Computed values

LiInGe2P4 in I-4, no. 82, light: 520, lifetime: 1, gap: HSE06, bands: semilocal; AMSET (on r²SCAN's bands); electron mobility μn in the solar cell: 696.4 cm²/Vs; hole mobility μp in the solar cell: 117.9 cm²/Vs